| Formula | Space group | Method | Result |
|---|---|---|---|
| Sr2CaPd4As3 | P-4m2 | r²SCAN | enthalpy of formation -0.89 eV/atom |
| SrSnO2 | Pmmn, #59 | r2SCAN+rVV10 | zz component of the O electric-field-gradient tensor in its principal axis system -5.07 ×10²¹ V/m²; electric field gradient asymmetry η at the oxygen nucleus 0.62; O quadrupolar coupling magnitude 3.14 MHz; highest pure quadrupole resonance frequency of oxygen 0.884 MHz |
| LuBeAsTe | P3m1 | r²SCAN | enthalpy of formation -0.94 eV/atom |
| Rh3Ga | I4/mmm, #139 | r²SCAN | density 11.43 g/cm³; energy relative to the most stable decomposition products 14 meV/atom; crystal binding energy relative to isolated atoms 5.14 eV/atom; N(EF) 0.58 per eV per atom |